Compound & Symmetry & Case & Theory & Remark & Result \\
\hline
film of Heusler Co2FeSi (110) on cubic GaP (110) & - & - & r2SCAN+rVV10 & - & shortest distance across 2.25 Å; interface dipole 0.91 eV \\
YRhIn4Ga & P4/mmm & - & r2SCAN & - & shear modulus 41.2 GPa; Young's modulus 106 GPa; Poisson ratio 0.28; density 7.80 g/cm³; hydrostatic bulk modulus 80.0 GPa; universal anisotropy index 0.16 \\
PbTi3O7 & P21/m & interstitial Ti & r2SCAN with HSE06 band edges & further charges may be stable & unpaired electrons (charge +4) 0.00; unpaired electrons (charge +3) 1; unpaired electrons (charge +2) 0.00 \\
Eu2CrO3 & Immm & - & r2SCAN+U & - & field gradient Vzz (Eu) -4.16 ×10²¹ V/m²; field gradient's asymmetry (Eu) 0.32; quadrupole coupling size (Eu) 90.9 MHz; highest NQR line (Eu) 26.7 MHz; field gradient Vzz (Cr) 4.82 ×10²¹ V/m²; field gradient's asymmetry (Cr) 0.69 \\